Task: estimate the self-consistent phonons (a learned potential corrected by r2SCAN+rVV10, on DFT's structure as the potential relaxed it when warm) result for Tl₂ReTcS₄ in P1 (temperature: 300).
Answer: lowest static mode wavenumber in the superlattice at 300 K from SCPH using an r2SCAN-corrected machine-learned force field 14 cm-1, static ω of the softest cell-doubling phonon (T = 300 K, SCPH, r²SCAN-corrected ML potential) 14 cm-1, static SCPH frequency of the lowest zone-center optical mode at 300 K using an r2SCAN-corrected MLIP 21 cm-1, lowest optical phonon frequency at q = 0 in the static limit, if the mode is polar, at 300 K from SCPH with a machine-learned potential corrected to r2SCAN 21 cm-1, anharmonicity score σ^A at 300 K from SCPH using an r2SCAN+rVV10-corrected MLIP 0.18 and SCPH volume V at T = 300 K with an interatomic potential corrected to the r2SCAN level 23.69 A^3/atom